Calculated properties

Within MS2, rocksalt zinc telluride (Fm-3m) is found to have a unit cell volume (Z = 4) of 179.1 Å³.
Within PET-MAD-S 1.6 (machine-learned potential), V2MoPd (P4/nmm) is found to have a unit cell volume (8 atoms) of 114.8 Å³ and a volume per atom of 14.35 Å³.